First-principles data

| formula | symmetry | functional | ratio of the lowest phonon gap's upper edge to its lower (1 if there is no gap) by r2SCAN | zero-point energy by r2SCAN [meV per atom] | vibrational entropy at 298 K by r2SCAN [J/(mol K)] |
|---|---|---|---|---|---|
| ordered BeSn0.0625Ge0.9375As2 | P-4, tetragonal | r2SCAN, harmonic | 1.06 | 48.7 | 104.0 |